DFT results

(NH4)2C4N12 (C2/m) / r2SCAN+rVV10 / energy above hull: 277 meV/atom / cohesive energy: 4.40 eV/atom / density: 1.68 g/cm³
YbAgMo2O8 (I-4) / DFT-r2SCAN / energy above hull: 0.0 meV/atom / cohesive energy: 5.47 eV/atom / density: 6.61 g/cm³ / formation energy with spin-orbit coupling: -2.238 eV/atom
YMg2Ti3S8 (R-3m) / DFT-r2SCAN / energy above hull: 71 meV/atom / cohesive energy: 4.95 eV/atom / density: 3.03 g/cm³
KAgCoBr4 (I-4) / r2SCAN+U+rVV10 / energy above hull: 72 meV/atom / density: 3.95 g/cm³
SrIn2NpF8 (Pmmm) / r2SCAN+U / energy above hull: 144 meV/atom / density: 5.52 g/cm³
SnSb6Te10 (R-3m) / r2SCAN+rVV10 / energy above hull: 0.0 meV/atom / cohesive energy: 2.81 eV/atom / density: 6.36 g/cm³ / formation energy with spin-orbit coupling: -0.142 eV/atom
Ag7Nb(SO4)6 (R-3) / DFT-r2SCAN / energy above hull: 0.0 meV/atom / cohesive energy: 4.22 eV/atom / density: 4.56 g/cm³
BaLaCuTe3 (P21/m) / r2SCAN+rVV10 / energy above hull: 32 meV/atom / cohesive energy: 4.51 eV/atom / density: 5.76 g/cm³ / formation energy with spin-orbit coupling: -1.489 eV/atom